DFT results

Compound; Case; Theory; Remark; Formation energy (charge 0) [eV]
amorphous O-In-Ga-Zn (14.3 at.% In, 14.3 at.% Ga and 14.3 at.% Zn, balance O); fluorine substituting for oxygen, average over sites, Fermi level at the valence band maximum, referenced to the F2 and O2 molecules; HSE; "this method failed its lab check; a learned potential made the glass; only 1 of 6 sites gave a value; the carrier often lies away from the defect"; -0.07